Al1 As1 Ga1 In1 P2 (C222_1) by SOGGA -> conventional cell volume 538.5 Å³, number of atoms in the cell 24
Ir3 Te8 (R-3) by r²SCAN -> unit cell volume (hexagonal axes, 33 atoms) 823.7 Å³
Al4 As1 Sb3 (Cmmm) by r²SCAN -> unit cell volume 334.5 Å³, number of formula units Z 2, volume per atom 20.91 Å³
In8 S1 Se7 (Pm) by r2SCAN+D3(BJ) -> volume of the conventional unit cell 466.8 Å³, number of formula units Z 1
Al1 C2 O6 Rb1 (R-3) by r2SCAN-L -> cell volume (hexagonal axes, 30 atoms) 364.1 Å³, volume per atom 12.14 Å³
Ga1 Ge1 Po1 (R-3m) by r2SCAN+rVV10 -> volume of the unit cell (hexagonal axes, 18 atoms) 523.8 Å³
CdSnAs2 (Amm2) by PBEsol -> cell volume 905.1 Å³, number of formula units Z 8, volume per atom 28.28 Å³
Ca2MgAsSb (Cmc21) by PET-OMat-S (machine-learned potential) -> cell volume 566.4 Å³, number of formula units Z 4
Fe1 Nb1 V1 (Imma) by PBEsol -> unit cell volume 161.7 Å³, number of formula units Z 4
ordered CdS0.75Te0.25 (P3m1) by vdW-DF-C09 -> unit cell volume (8 atoms) 217.9 Å³
Heusler Ru2MnGa (Fm-3m) by PBE+D3 -> volume of the unit cell (16 atoms) 208.8 Å³
Cu2 Ga1 Pt4 (P1) by r²SCAN -> unit cell volume (14 atoms) 198.7 Å³, volume per atom 14.19 Å³
Ba1 Ca1 F7 Ga1 (P2_1/c) by r²SCAN -> unit cell volume (40 atoms) 555.2 Å³, volume per atom 13.88 Å³
hexagonal trisodium phosphide (P6_3/mmc) by LDA -> conventional cell volume 175.7 Å³, number of atoms in the cell 8
ZnSe (P4/nmm) by r2SCAN+rVV10+SOC -> conventional cell volume 89.05 Å³, number of atoms in the cell 4
KNb3Sb5 (P6/mmm) by r²SCAN -> unit cell volume 265.5 Å³, number of atoms in the cell 9